DFT results

compound, space group, method, result
rock salt PbS, -, DFT (r2SCAN), cell volume V 213.3 Å³; number of atoms in the cell 8
ZrTa2W2Cr, C2/m, DFT (PBE), volume of the conventional unit cell (Z = 2) 209.4 Å³
Cd2Zn3Te5, I-4m2, bond-order (force field), unit-cell volume 599.7 Å³; number of atoms in the cell 20; volume per atom 29.98 Å³
orthorhombic PtS2, Pnnm, DFT (r2SCAN), unit cell volume 108.0 Å³; number of formula units Z 2
ScTi3, P63/mmc, DFT (r2SCAN), cell volume (Z = 2) 150.7 Å³; volume per atom 18.84 Å³
tetragonal MgZn3Se4, I-42m, HSEsol, cell volume 371.0 Å³; number of atoms in the cell 16
orthorhombic Ag2GeTeS2, Cmc21, r²SCAN+rVV10, cell volume V 594.5 Å³; number of atoms in the cell 24
orthorhombic Ga2AlAsSb2, Imm2, DFT (PBE), unit cell volume (12 atoms) 334.3 Å³; volume per atom 27.86 Å³